Simulation summary

At the HSE06+D3 level, chalcopyrite CdSnP2 (I-42d) shows a net moment per formula unit of 0.00 μB.